Calculated properties

Crystal & Symmetry & Method & Result \\
\hline
Ge₂MgNi₉ & P4/mmm & r2SCAN & free-carrier plasma energy without interband screening 2.85 eV; lowest principal unscreened plasma frequency 2.54 eV; energy of the lowest plasmon mode 17.51 eV; plasmonic quality factor −ε_1/ε_2 at 633 nm 0.44; total solar absorptance of an opaque surface 33 %; visible transmittance T_vis at a film thickness of 10 nm 19 % \\
Al₁₂BaPd₆ & R-3m & r2SCAN & free-carrier plasma energy without interband screening 2.38 eV; lowest principal unscreened plasma frequency 2.08 eV; energy of the lowest plasmon mode 13.87 eV; plasmonic quality factor −ε_1/ε_2 at 633 nm 0.03; total solar absorptance of an opaque surface 39 %; visible transmittance T_vis at a film thickness of 10 nm 17 % \\
MgRu₂Sb₂ & I4/mmm & r2SCAN & free-carrier plasma energy without interband screening 3.68 eV; lowest principal unscreened plasma frequency 3.49 eV; energy of the lowest plasmon mode 14.28 eV; total solar absorptance of an opaque surface 53 %; visible transmittance T_vis at a film thickness of 10 nm 29 %; hyperbolic window width 0.00 eV \\
B₁₀RuTh₂ & Pbam & r2SCAN & free-carrier plasma energy without interband screening 3.23 eV; lowest principal unscreened plasma frequency 2.79 eV; energy of the lowest plasmon mode 18.07 eV; total solar absorptance of an opaque surface 54 %; visible transmittance T_vis at a film thickness of 10 nm 40 %; hyperbolic window width 0.00 eV \\
Au₆CuMg & P4/mmm & r2SCAN & free-carrier plasma energy without interband screening 7.48 eV; lowest principal unscreened plasma frequency 7.20 eV; plasmonic quality factor −ε_1/ε_2 at 633 nm 2.9; total solar absorptance of an opaque surface 22 %; visible transmittance T_vis at a film thickness of 10 nm 53 %; hyperbolic window width 0.00 eV \\
Co₈Mg & I4/mmm & r2SCAN & free-carrier plasma energy without interband screening 5.51 eV; lowest principal unscreened plasma frequency 5.33 eV; energy of the lowest plasmon mode 11.76 eV; plasmonic quality factor −ε_1/ε_2 at 633 nm 0.40; total solar absorptance of an opaque surface 31 %; visible transmittance T_vis at a film thickness of 10 nm 20 % \\
Rh₃Sr & R-3m & r2SCAN & free-carrier plasma energy without interband screening 3.13 eV; lowest principal unscreened plasma frequency 2.07 eV; energy of the lowest plasmon mode 9.73 eV; plasmonic quality factor −ε_1/ε_2 at 633 nm 0.50; total solar absorptance of an opaque surface 31 %; visible transmittance T_vis at a film thickness of 10 nm 20 % \\
BaIr & P6₃/mmc & r2SCAN & free-carrier plasma energy without interband screening 5.04 eV; lowest principal unscreened plasma frequency 1.95 eV; energy of the lowest plasmon mode 8.81 eV; plasmonic quality factor −ε_1/ε_2 at 633 nm 0.30; total solar absorptance of an opaque surface 53 % \\
AlMgZr & P-62m & r2SCAN & free-carrier plasma energy without interband screening 2.55 eV; lowest principal unscreened plasma frequency 1.28 eV; energy of the lowest plasmon mode 15.04 eV; total solar absorptance of an opaque surface 43 %; visible transmittance T_vis at a film thickness of 10 nm 20 %; hyperbolic window width 0.00 eV \\
Y2Pt6Ge & P-3m1 & r2SCAN & free-carrier plasma energy without interband screening 3.75 eV; lowest principal unscreened plasma frequency 3.52 eV; energy of the lowest plasmon mode 12.16 eV; total solar absorptance of an opaque surface 42 %; visible transmittance T_vis at a film thickness of 10 nm 22 %; hyperbolic window width 0.00 eV \\
La₂Ni₅Zn₅ & Pmmm & r2SCAN & free-carrier plasma energy without interband screening 4.34 eV; lowest principal unscreened plasma frequency 3.21 eV; energy of the lowest plasmon mode 12.40 eV; plasmonic quality factor −ε_1/ε_2 at 633 nm 0.33; total solar absorptance of an opaque surface 37 %; visible transmittance T_vis at a film thickness of 10 nm 32 % \\
CSn₂Ti₆ & P-3m1 & r2SCAN & free-carrier plasma energy without interband screening 1.14 eV; lowest principal unscreened plasma frequency 1.07 eV; energy of the lowest plasmon mode 17.33 eV; total solar absorptance of an opaque surface 47 %; visible transmittance T_vis at a film thickness of 10 nm 30 %; hyperbolic window width 0.00 eV \\
YTiGe3 & P63/mmc & r2SCAN & free-carrier plasma energy without interband screening 3.06 eV; energy of the lowest plasmon mode 16.39 eV; total solar absorptance of an opaque surface 46 %; visible transmittance T_vis at a film thickness of 10 nm 20 %; hyperbolic window width 0.00 eV; avg. Im ε_inter for λ from 800 to 2500 nm 30 \\
IrMg₄RhSn₂ & P-6m2 & r2SCAN & free-carrier plasma energy without interband screening 4.95 eV; lowest principal unscreened plasma frequency 2.42 eV; energy of the lowest plasmon mode 14.05 eV; plasmonic quality factor −ε_1/ε_2 at 633 nm 0.12; total solar absorptance of an opaque surface 47 %; visible transmittance T_vis at a film thickness of 10 nm 37 % \\
HfPd2 & I4/mmm & r2SCAN & free-carrier plasma energy without interband screening 4.82 eV; lowest principal unscreened plasma frequency 4.03 eV; energy of the lowest plasmon mode 11.04 eV; total solar absorptance of an opaque surface 51 %; visible transmittance T_vis at a film thickness of 10 nm 41 %; hyperbolic window width 0.00 eV \\
Yb5Pt3 & P63/mcm & r2SCAN & free-carrier plasma energy without interband screening 1.77 eV; lowest principal unscreened plasma frequency 1.55 eV; energy of the lowest plasmon mode 11.40 eV; plasmonic quality factor −ε_1/ε_2 at 633 nm 0.00; total solar absorptance of an opaque surface 42 %; visible transmittance T_vis at a film thickness of 10 nm 22 % \\
AgAl₄PtY₂ & Amm2 & r2SCAN & free-carrier plasma energy without interband screening 3.32 eV; lowest principal unscreened plasma frequency 2.24 eV; energy of the lowest plasmon mode 14.35 eV; total solar absorptance of an opaque surface 45 %; visible transmittance T_vis at a film thickness of 10 nm 21 %; hyperbolic window width 0.00 eV \\
Mn₂V₉ & C2/m & r2SCAN & free-carrier plasma energy without interband screening 4.93 eV; lowest principal unscreened plasma frequency 4.62 eV; energy of the lowest plasmon mode 10.71 eV; total solar absorptance of an opaque surface 36 %; visible transmittance T_vis at a film thickness of 10 nm 14 %; hyperbolic window width 0.00 eV \\
CuIrZr₂ & P2₁/m & r2SCAN & free-carrier plasma energy without interband screening 2.98 eV; lowest principal unscreened plasma frequency 2.92 eV; energy of the lowest plasmon mode 15.20 eV; total solar absorptance of an opaque surface 43 %; visible transmittance T_vis at a film thickness of 10 nm 25 %; hyperbolic window width 0.00 eV \\
Al₂Ca₃Ni₇ & R-3m & r2SCAN & free-carrier plasma energy without interband screening 3.02 eV; lowest principal unscreened plasma frequency 2.52 eV; energy of the lowest plasmon mode 8.98 eV; plasmonic quality factor −ε_1/ε_2 at 633 nm 0.64; total solar absorptance of an opaque surface 36 %; visible transmittance T_vis at a film thickness of 10 nm 34 % \\
As₄PtRh₃Sr₂ & P-4m2 & r2SCAN & free-carrier plasma energy without interband screening 4.22 eV; lowest principal unscreened plasma frequency 2.65 eV; energy of the lowest plasmon mode 16.38 eV; plasmonic quality factor −ε_1/ε_2 at 633 nm 0.35; total solar absorptance of an opaque surface 42 %; visible transmittance T_vis at a film thickness of 10 nm 42 % \\
Au₃Y₂Zn & Fmmm & r2SCAN & free-carrier plasma energy without interband screening 4.78 eV; lowest principal unscreened plasma frequency 4.24 eV; energy of the lowest plasmon mode 12.30 eV; plasmonic quality factor −ε_1/ε_2 at 633 nm 0.72; total solar absorptance of an opaque surface 33 %; visible transmittance T_vis at a film thickness of 10 nm 41 % \\
Al₃Ni₄Y₂ & Cmce & r2SCAN & free-carrier plasma energy without interband screening 3.30 eV; lowest principal unscreened plasma frequency 2.96 eV; energy of the lowest plasmon mode 14.79 eV; plasmonic quality factor −ε_1/ε_2 at 633 nm 0.21; total solar absorptance of an opaque surface 39 %; visible transmittance T_vis at a film thickness of 10 nm 26 % \\
Ge₂RhRuSr₂ & P-4m2 & r2SCAN & free-carrier plasma energy without interband screening 2.86 eV; lowest principal unscreened plasma frequency 2.81 eV; energy of the lowest plasmon mode 13.62 eV; total solar absorptance of an opaque surface 53 %; visible transmittance T_vis at a film thickness of 10 nm 38 %; hyperbolic window width 0.00 eV \\